Calculated properties

Hf2NbTiO8 (space group P-42m)
functional: r2SCAN+rVV10
remark: doubtful: the run may have ended in a false, metastable or unconverged electronic or spin state
total spin moment per formula unit: 0.00 μB

KTi2F7 (space group Cmmm)
functional: HSE12s
remark: another spin order may be lower
total spin moment per formula unit: 2.0 μB

Sn2GeBr5 (space group P-3m1)
functional: r2SCAN+rVV10
total spin moment per formula unit: 0.00 μB

MgAlCrO4 spinel (space group Imma)
functional: r2SCAN+U
total spin moment per formula unit: 0.00 μB

Y16Al15CrO48 (space group P-1)
functional: r2SCAN0
remark: the magnetic order is undecided
total spin moment per formula unit: 3.00 μB

Pb2MnF6 (space group Imm2)
functional: r2SCAN+U
total spin moment per formula unit: 0.00 μB

La4LuON4 (space group C2/m)
functional: r2SCAN+rVV10
total spin moment per formula unit: 0.00 μB

SrMg5Cu2 (space group Immm)
functional: r2SCAN
total spin moment per formula unit: 0.00 μB

Fe5Si3 (space group P6_3/mcm)
functional: r2SCAN+rVV10
remark: other calculations of this phase find no net moment
total spin moment per formula unit: 9.31 μB

MgCu4Sn (space group F-43m)
functional: r2SCAN
total spin moment per formula unit: 0.00 μB

SrMgO2 (space group P3_121)
functional: r2SCAN
total spin moment per formula unit: 0.00 μB

Pd8In2S (space group P4/mmm)
functional: r2SCAN
total spin moment per formula unit: 0.00 μB

rhombohedral cadmium metastannate
functional: r2SCAN
total spin moment per formula unit: 0.00 μB

CsLuHf2O6 (space group P-1)
functional: r2SCAN+rVV10
total spin moment per formula unit: 0.00 μB

Th2RuZn (space group Amm2)
functional: r2SCAN
total spin moment per formula unit: 0.00 μB

WFe2Zn (space group P4/mmm)
functional: WC
remark: another spin order may be lower
total spin moment per formula unit: 2.43 μB

LaBiFe2O6 (space group R32)
functional: r2SCAN
remark: another spin order may be lower
total spin moment per formula unit: 9.94 μB

iron monoaluminide (space group Imma)
functional: r2SCAN+SOC
remark: other calculations of this phase find no net moment
total spin moment per formula unit: 2.19 μB

Hf2Zr3O10 (space group C2/m)
functional: r2SCAN
total spin moment per formula unit: 0.00 μB

CdNiRhF6 (space group P-31c)
functional: r2SCAN+U
total spin moment per formula unit: 1.00 μB

RbPd2Ge2 (space group I4/mmm)
functional: r2SCAN+rVV10
total spin moment per formula unit: 0.00 μB

PbVO(BO3) (space group Pnma)
functional: r2SCAN
remark: the magnetic order is undecided
total spin moment per formula unit: 0.00 μB

YMoO3 (space group Pnma)
functional: r2SCAN+U
total spin moment per formula unit: 0.00 μB

LiCa3OsO6 (space group R-3c)
functional: PBE+D3
remark: in its own antiferromagnetic order
total spin moment per formula unit: 0.00 μB

CuSiO (space group P-1)
functional: r2SCAN
total spin moment per formula unit: 0.00 μB

Ag2BiInS4 (space group P2/c)
functional: r2SCAN
total spin moment per formula unit: 0.00 μB

Sr8Mn8O21 (space group Pmm2)
functional: r2SCAN+U
total spin moment per formula unit: 0.00 μB

Ta2CrFe (space group P4_2/mmc)
functional: revTPSS
total spin moment per formula unit: 0.22 μB

CsGdSe2 (space group R-3m)
functional: HSE06
remark: other calculations of this phase find no net moment
total spin moment per formula unit: 7.0 μB

CdZn2TeSe2 (space group Cc)
functional: r2SCAN+rVV10
total spin moment per formula unit: 0.00 μB

srebrodolskite (dicalcium ferrite)
functional: HSEsol
remark: in its own antiferromagnetic order
total spin moment per formula unit: 0.00 μB

SrY2Se4 (space group Pnma)
functional: HSE06
total spin moment per formula unit: 0.00 μB